First-principles data

PBEsol run on AlVO₄ (space group P2/c, #13), germanium substituting for aluminum (Ge(Al)), 1 out of 4 finished: net spin magnetisation per cell = 1 μB, maximum local spin moment = 0.350 μB
HSE06 run on cubic CdSe (space group F-43m, #216), carbon substituting for selenium (CSe), 1 out of 16 (remark: doubtful) finished: net spin magnetisation per cell = 0.250 μB, maximum local spin moment = 0.099 μB
r²SCAN run on Hf2SnS5Se, V substituting for Hf (next to 6 S) in a sheet, 1 in 6 finished: net spin magnetisation per cell = 1 μB, maximum local spin moment = 1.027 μB
PBEsol run on AgBiSF₂ (space group Cmcm, #63), phosphorus substituting for sulfur (PS), 1 out of 6 finished: net spin magnetisation per cell = 1 μB, maximum local spin moment = 0.337 μB